Calculated properties

[r2SCAN shifted to the HSE06 gap] rhombohedral MgS (magnesium sulfide) in R3m: direct optical absorption onset E_onset at 1 μm⁻¹ = 4.58 eV, theoretical absorption edge offset above Eg = 0.05 eV, direct optical absorption onset E_onset at 10 μm⁻¹ = 5.48 eV, direct absorption coefficient at 589 nm = 0.00 per μm, ideal solar cell efficiency for a 0.5 μm thick absorber with direct absorption only = 0.0 %
[r2SCAN shifted to the HSE06 gap] orthorhombic BaV(BF4)F6 in Pnma: direct optical absorption onset E_onset at 1 μm⁻¹ = 4.91 eV, theoretical absorption edge offset above Eg = 0.10 eV, direct optical absorption onset E_onset at 10 μm⁻¹ = 5.67 eV, direct absorption coefficient at 589 nm = 0.00 per μm, ideal solar cell efficiency for a 0.5 μm thick absorber with direct absorption only = 0.0 %
[r2SCAN+rVV10 shifted to the HSE06 gap] monoclinic C6H4BrNO2Pb in C2/c: direct optical absorption onset E_onset at 1 μm⁻¹ = 3.82 eV, theoretical absorption edge offset above Eg = 0.08 eV, direct optical absorption onset E_onset at 10 μm⁻¹ = 4.59 eV, direct absorption coefficient at 589 nm = 0.00 per μm, ideal solar cell efficiency for a 0.5 μm thick absorber with direct absorption only = 0.2 %
[r2SCAN+rVV10 shifted to the HSE06 gap] orthorhombic Rb3I2Br in Immm: direct optical absorption onset E_onset at 1 μm⁻¹ = 4.99 eV, theoretical absorption edge offset above Eg = 0.07 eV, direct optical absorption onset E_onset at 10 μm⁻¹ = 5.94 eV, direct absorption coefficient at 589 nm = 0.00 per μm, ideal solar cell efficiency for a 0.5 μm thick absorber with direct absorption only = 0.0 %